When Pt1 Rh1 (P4/nmm, #129) is calculated with PBEsol+DMFT, the Sommerfeld coefficient γ is 8.880 mJ/(mol K²).

When Pt3 Ti5 (P-4m2, #115) is calculated with PBEsol+DMFT, the Sommerfeld coefficient γ is 16.368 mJ/(mol K²).